Compound  Symmetry  System  Method  Result  experiment
La2MoO6  P2_1/c, no. 14  -  r2SCAN  elastic tensor component C11 127 GPa; elastic tensor component C12 74.1 GPa; elastic tensor component C13 38.6 GPa; elastic tensor component C22 165 GPa; elastic tensor component C23 77.1 GPa; elastic tensor component C33 87.6 GPa  -
Li2SnTeO6  Pnn2, no. 34  -  r2SCAN  powder SHG coefficient 0.88 pm/V; d_max for E(2ω) ∥ E(ω) 1.43 pm/V; Miller coefficient 0.055 pm/V  -
β-SnSe  -  +2% axial strain in the [001] direction  HSE06@PBE  calculated smallest direct gap 0.736 eV  unstrained SnSe (orthorhombic, Pnma): smallest direct gap 1.2 eV (300 K)
cubic MgAl2O4(110) deposited on tetragonal AlInP2(112) [zincblende (110)]  -  -  r2SCAN+rVV10 with HSE06 band edges  VBM of the film relative to the substrate -3.30 eV; CBM of the film relative to the substrate 1.78 eV  -
Cs2TiF6  P-3m1, no. 164  -  r2SCAN  Cs 5p electron count per atom (filled states) 5.9; cesium 5p band centre (filled states only, valence band top at zero) -3.89 eV; Ti 3d electron count per atom (filled states) 1.7; titanium 3d band centre (filled states only, valence band top at zero) -2.18 eV; F 2p electron count per atom (filled states) 5.6; fluorine 2p band centre (filled states only, valence band top at zero) -1.05 eV  -
FeIr  C2/m  -  r2SCAN  ρλ product along the least favorable axis 26.2 ×10⁻¹⁶ Ω m²  -
PbO2  C2/m, no. 12  -  r2SCAN  volumetric mass density 9.010 g/cm³; avg. NN distance r_NN 2.164 Å; a-axis length 15.58 Å; b lattice parameter 3.396 Å; unit-cell parameter c 5.018 Å; conventional unit-cell parameter β 95.14 degrees  PbO2 (tetragonal, P42/mnm): density 9375 kg/m³ (293 K)
AlGe2Si2As  Imm2, no. 44  temperature: 300  Boltzmann equation in r2SCAN  isotropic average of the lattice thermal conductivity at 300 K at the r2SCAN level 69.0 W/m·K; lowest principal lattice thermal conductivity at 300 K from the phonon Boltzmann equation with r2SCAN force constants 52.64 W/m·K; κ_L,max/κ_L,min at 300 K (r2SCAN, BTE) 1.59; ⟨Γ/ω⟩ (phonon BTE, r2SCAN, 300 K) 0.21 %; fractional contribution of intermode tunnelling to κ_ph at T = 300 K from the phonon Boltzmann equation in r2SCAN 0.99 %  -